DFT results

compound & symmetry & system & functional & Sommerfeld parameter γ [mJ/(mol K²)] \\
\hline
trigonal CoNi$_2$Si$_6$ & P-3m1, no. 164 & - & PBEsol+DMFT & 3.501 \\
tetragonal AuNi$_2$Zn & I4/mmm, no. 139 & -0.75% biaxial strain in the (001) plane & PBEsol+DMFT & 12.396 \\
tetragonal Co$_2$MgTa & P4/mmm, no. 123 & +0.8% biaxial strain in the (001) plane & PBEsol+DMFT & 16.924 \\
orthorhombic Mo$_4$W$_3$ & Fmm2, no. 42 & +1.6% uniaxial strain along [001] & PBEsol+DMFT & 9.807 \\